perovskite KMgF3 in Pm-3m
functional: PBEsol, quasi-harmonic to first order, at constant pressure
C_p at room temperature (PBEsol): 111.5 J/(mol K)

RbNa2HoBr6 in C2, monoclinic
functional: PBEsol, quasi-harmonic to first order, at constant pressure, with the electrons' part, if any
C_p at room temperature (PBEsol): 252 J/(mol K)

Ti2AlB2 in Cmmm, orthorhombic
functional: PBEsol, quasi-harmonic to first order, at constant pressure
C_p at room temperature (PBEsol): 92.5 J/(mol K)

Y2AlSi2 in Immm, orthorhombic
functional: PBEsol, quasi-harmonic to first order, at constant pressure, with the electrons' part, if any
C_p at room temperature (PBEsol): 116.5 J/(mol K)